First-principles data

[r²SCAN+U] monoclinic Cu2FeRhO4 (space group #10): maximum local moment m_max = 3.98 μ_B, μ_0M_s = 0.00 T, magnetic energy difference ΔE = E_other − EFM (lowest-energy other order) = -8 meV per magnetic atom
[r2SCAN] trigonal Ta3NbGa2B2 (space group #156): unscreened free-electron (Drude) plasma energy = 3.74 eV, position of the lowest plasmon resonance = 20.32 eV, solar absorptance of an opaque sample = 49 %, luminous transmittance T_lum for a 10 nm thin film = 26 %, width of the hyperbolic region = 0.00 eV, mean interband ε″ (800–2500 nm) = 26
[r²SCAN+rVV10] Sb2Te(0001) (P-3m1)/W(111) (Im-3m) junction, coincidence cell 2: separation work = 2.86 J/m², minimum distance across the interface d_min = 2.78 Å, work function of Sb2Te minus that of W = 0.446 eV
[r2SCAN] monoclinic CaPd2F8 (space group #12): magnetic moment = 0.0 μB/atom
[r²SCAN+rVV10] C5H8BF3N2 (space group P21/m): convex hull distance ΔE_hull = 183 meV per atom, energy of cohesion = 4.72 eV/atom, density = 1.63 g/cm^3
[r2SCAN] orthorhombic Y2BeO4 (space group #62), at 300 K: cubic anharmonicity of the forces at classical thermal amplitudes as a percentage of the harmonic term = 14, percentage contribution of four-phonon processes to the scattering of heat-carrying phonons = 16, percentage contribution of tunneling to thermal conductivity = 13
[HSE06] Ag2HgPbS2Te2 (space group C2), -2% uniaxial strain along [010] (remark: doubtful): calculated minimum vertical band gap = 0.268 eV
[r²SCAN+rVV10] Ag(111) on top of Sr-terminated SrHfO3(010): interfacial distance = 2.69 Å
[r²SCAN+U+rVV10 shifted to the HSE06 gap] Ba2CrCl6 (space group P21/c): refractive index n at 11° from [100] (λ = 589 nm) = 1.75, index of refraction along b at a wavelength of 589 nm = 1.76, principal refractive index at 589 nm (axis inclined 44° to c) = 1.78
[r2SCAN] tetragonal CsPO2N2H4 (space group #96): Cs-site Vzz = -2.32 ×10²¹ V/m², (Vxx − Vyy)/Vzz at the Cs site = 0.36, Cs NQCC (absolute value) = 0.193 MHz, Cs NQR frequency ν_NQR (highest line) = 0.041 MHz, P-site Vzz = -3.87 ×10²¹ V/m², (Vxx − Vyy)/Vzz at the P site = 0.80
[r2SCAN] rhombohedral KRuF6 (space group #166) (remark: has imaginary modes; without LO-TO splitting): highest phonon wavenumber at q = 0 (without LO–TO splitting) = 656 1/cm
[r2SCAN] tetragonal LaRhGeN (space group #129): G-modulus = 62.6 GPa, E = 164 GPa, Poisson coefficient = 0.31, density = 7.88 g/cm^3, K = 141 GPa, AU = 0.23
[r²SCAN+rVV10] AgIn2GaTe3Se2 (space group P1): G-modulus = 16 GPa, E = 43 GPa
[PBEsol] orthorhombic AuBiOS (space group #67), substitutional Mg on the Bi site, 1 in 8: substitution energy = -2.0 eV
[r2SCAN] tetragonal MgAu2Zn (space group #119): mean Mg Bader volume = 5.5 Å3, mean Au Bader volume = 23.2 Å3, mean Zn Bader volume = 13.7 Å3
[r²SCAN+rVV10] Sr5Bi2Te2S6 (space group P-3m1): magnetic moment = 0.0 μB/atom